According to r2SCAN, Zr6C4P (Cmcm, No. 63) has a formation energy of -1.1 eV/atom.
According to r2SCAN+rVV10+SOC, Sn3SSeTe (Imm2, No. 44) (remark: doubtful: it includes the strain energy of another functional's geometry) has a formation energy of -0.4 eV/atom.
According to r2SCAN+rVV10, C7H6BNO3 (P21/c, No. 14) has a formation energy of -0.4 eV/atom.
At the r2SCAN+rVV10 level, KLi2AgI4 (I-42m) shows a formation energy of -1.1 eV/atom.
At the r2SCAN level, Er2Ru3Ge5 (Ibam, No. 72) shows a formation energy of -0.7 eV/atom.
At the WC level, Ba2OTe (P4/nmm, No. 129) (remark: doubtful: it includes the strain energy of another functional's geometry) shows a formation energy of -2.2 eV/atom.
According to HSE06, HfSTe (P-6m2, No. 187) (remark: doubtful: it includes the strain energy of another functional's geometry) has a formation energy of -1.1 eV/atom.
According to LDA, AsRhF6 (R-3, No. 148) (remark: doubtful: it includes the strain energy of another functional's geometry) has a formation energy of -1.9 eV/atom.